Calculated properties

We ran BLYP on K2LaYO4 in P2/m (+3.38% [010]/[001] shear strain) and found that its theoretical direct gap Eg,dir is 3.704 eV.
We ran M05 on ordered Mg0.5Cd0.5Te in P-4m2 (P = 1 GPa) and found that its theoretical direct gap Eg,dir is 3.481 eV.